Simulation summary

With r2SCAN, averaged at 300 K, we obtain for lead hafnate (PbHfO3) (space group Ima2) an average hole effective mass of 0.76 m0.